r2SCAN+rVV10 predicts that CH₁₀AlFN₂O₆P₂ in Cmcm has a conventional cell volume of 857.4 Å³, a number of atoms in the cell of 92 and a volume per atom of 9.320 Å³.
PBEsol predicts that LiMgGe in Pmmn has a conventional cell volume (6 atoms) of 103.3 Å³ and a volume per atom of 17.21 Å³.
r2SCAN predicts that SrMgCu₁₀ in Pmmm has a conventional cell volume of 175.0 Å³ and a number of atoms in the cell of 12.
PBE gives ZrTa₃Si₄ in Pmm2 a conventional cell volume of 132.9 Å³ and a number of atoms in the cell of 8.
PBE gives YGaN₂ in R-3m a conventional cell volume (hexagonal axes, 12 atoms) of 146.5 Å³ and a volume per atom of 12.21 Å³.
PET-OMAD-S+D3(BJ) (machine-learned potential) gives Sc₂InYN₄ in P4mm a conventional cell volume of 96.50 Å³ and a number of formula units Z of 1.
PBEsol gives anatase titanium(IV) oxide a conventional cell volume of 135.8 Å³ and a number of formula units Z of 4.
r2SCAN gives ordered CaMg₀.₅Hg₀.₅P₂ in I-4m2 a conventional cell volume of 332.7 Å³, a number of atoms in the cell of 16 and a volume per atom of 20.79 Å³.